[r²SCAN] tetragonal CrNi14Sb in P4/mmm, tetragonal: sizes of spin moments (with spin-orbit coupling, Cr) = 2.83 μB, net spin moment (with spin-orbit coupling) = 4.43 μB per formula unit
[r²SCAN] Ta2Cr3Fe in R-3m: sizes of spin moments (with spin-orbit coupling, Cr) = 0.43 μB, sizes of spin moments (with spin-orbit coupling, Fe) = 2.40 μB, net spin moment (with spin-orbit coupling) = 3.46 μB per formula unit